| Crystal | Space group | Theory | Calculated DD-RSH-CAM direct–fundamental gap difference Eg,dir − Eg [eV] |
|---|---|---|---|
| Na₂Cd₃Cl₈ | No. 166 | DD-RSH-CAM with spin-orbit coupling | 0.00 |
| MgZn₃S₄ | No. 215 | DD-RSH-CAM with spin-orbit coupling | 0.00 |